[phonons alone in r2SCAN, at 300 K] BaAuZn2Ge (I4mm): electron λ_mfp (300 K, r2SCAN) = 8.0 nm
[phonons alone in r2SCAN, at 300 K] Hf3C2O (C2/m): electron λ_mfp (300 K, r2SCAN) = 7.2 nm
[phonons alone in r2SCAN, at 300 K] Hf3Be2C4 (R-3m): electron λ_mfp (300 K, r2SCAN) = 24.3 nm
[phonons alone in r2SCAN, at 300 K] V3WN4 (P-6m2): electron λ_mfp (300 K, r2SCAN) = 15.9 nm